| Compound | Space group | Case | Theory | Seebeck coefficient at 900 K (doping 1e+18 per cm³) [μV/K] | Seebeck coefficient at 900 K (doping 1e+19 per cm³) [μV/K] | Seebeck coefficient at 900 K (doping 1e+20 per cm³) [μV/K] | Seebeck coefficient at 900 K (doping 1e+21 per cm³) [μV/K] |
|---|---|---|---|---|---|---|---|
| cubic HfCa$_6$O$_8$ | Fm$\bar{3}$m, #225 | hole carriers | HSE06+SOC | 863 | 665 | 467 | 270 |